When triclinic La3Mg2O9Sb [P1] is calculated with r²SCAN, the unit cell volume is 381.9 Å³, the number of formula units Z is 2 and the volume per atom is 12.73 Å³. When monoclinic Br6C6 [P21/c] is calculated with LDA, the unit cell volume (Z = 2) is 465.8 Å³ and the volume per atom is 19.41 Å³. We ran PBE+U on tetragonal Hf2O8SiTi [I-4m2] and found that its unit cell volume (Z = 2) is 281.9 Å³. We ran r2SCAN+rVV10 on L-FOSb and found that its unit cell volume is 193.4 Å³, its number of atoms in the cell is 12 and its volume per atom is 16.12 Å³. When Ti2SnGeO8 [Immm] is calculated with rigid-ion Morse (force field), the unit cell volume is 253.8 Å³, the number of formula units Z is 2 and the volume per atom is 10.58 Å³. We ran r²SCAN on cubic Ru2SnZr [Fm-3m] and found that its unit cell volume is 266.4 Å³ and its number of atoms in the cell is 16. We ran GGA-PBE on monoclinic BrClNa2O6 [Cm] and found that its unit cell volume is 323.0 Å³ and its number of formula units Z is 2. We ran SevenNet-l3i5 (machine-learned potential) on tetragonal Ge2HfO8Zr [I-4m2] and found that its unit cell volume is 288.1 Å³, its number of atoms in the cell is 24 and its volume per atom is 12.00 Å³. We ran GGA-PBEsol on rock-salt LuS [Fm-3m] and found that its unit cell volume (8 atoms) is 149.9 Å³ and its volume per atom is 18.73 Å³. When orthorhombic OTi2Zr [Imma] is calculated with r²SCAN (remark: doubtful: the cells may differ in a second way, such as a distortion that only some of them made, so their differences needn't come from the stated change), the unit cell volume (16 atoms) is 238.6 Å³ and the volume per atom is 14.91 Å³. When Ni8Au3 [C2/m] is calculated with GGA-PBEsol, the unit cell volume is 269.2 Å³ and the number of atoms in the cell is 22. We ran PET-OMat-S (machine-learned potential) on monoclinic B8CuFe [C2/m] and found that its unit cell volume is 156.4 Å³ and its number of formula units Z is 2. When orthorhombic KO6Te2Y [Pnma] is calculated with SCAN, the unit cell volume is 694.4 Å³ and the number of formula units Z is 4. We ran PET-OMAD-S (machine-learned potential) on Cs3As [Fm-3m] and found that its unit cell volume is 648.9 Å³ and its number of formula units Z is 4. We ran SOGGA on Ba2UMnO6 [Fm-3m] and found that its unit cell volume is 580.9 Å³, its number of atoms in the cell is 40 and its volume per atom is 14.52 Å³. We ran r²SCAN on trigonal F6HfLi2 [P-31m] and found that its unit cell volume (Z = 1) is 96.21 Å³. We ran rev-vdW-DF2 on orthorhombic AlGaSe3 [Cmc21] and found that its unit cell volume (20 atoms) is 472.7 Å³. When rhombohedral N5Sc2Y3 [R-3m] is calculated with GGA-PBE, the unit cell volume (hexagonal axes) is 403.4 Å³, the number of formula units Z is 3 and the volume per atom is 13.45 Å³. When WVC2 [Pmm2] is calculated with optB88-vdW, the unit cell volume is 39.96 Å³ and the number of formula units Z is 1. When orthorhombic Co3Ta [Fmmm] is calculated with GGA-PBEsol, the unit cell volume is 188.3 Å³ and the number of formula units Z is 4. We ran GGA-PBEsol on cubic MoTi [Fd-3m] and found that its unit cell volume is 247.2 Å³ and its number of formula units Z is 8. We ran r²SCAN on orthorhombic Dy3Ga4 [Immm] and found that its unit cell volume (Z = 2) is 313.5 Å³. When rhombohedral BiBr6Ir [R3] is calculated with optB86b-vdW, the unit cell volume (hexagonal axes, Z = 3) is 735.4 Å³. When orthorhombic AlGaV4 [Cmmm] is calculated with PET-OMat-S (machine-learned potential), the unit cell volume is 169.6 Å³ and the number of formula units Z is 2. When cubic Ca4Ga6O12S [I-43m] is calculated with GGA-PBEsol, the unit cell volume (Z = 2) is 783.8 Å³ and the volume per atom is 17.04 Å³. We ran GGA-PBEsol on monoclinic AgS [C2/m] and found that its unit cell volume is 148.7 Å³ and its number of formula units Z is 4. When 1T-PdS2 is calculated with r2SCAN+D3(BJ), the unit cell volume (Z = 1) is 52.17 Å³. When orthorhombic BaO3Ti is calculated with r²SCAN, the unit cell volume is 130.3 Å³ and the number of formula units Z is 2. When CaLaCo3O7 [P21] is calculated with PBE+U, the unit cell volume is 333.8 Å³ and the number of atoms in the cell is 24. When cubic Ir2La [Fd-3m] is calculated with r²SCAN, the unit cell volume (24 atoms) is 457.0 Å³ and the volume per atom is 19.04 Å³. We ran LDA on hexagonal Kr [P63/mmc] and found that its unit cell volume (2 atoms) is 75.13 Å³. When trigonal Au5CsSn4 [P-3m1] is calculated with GGA-PBE, the unit cell volume (Z = 1) is 285.5 Å³.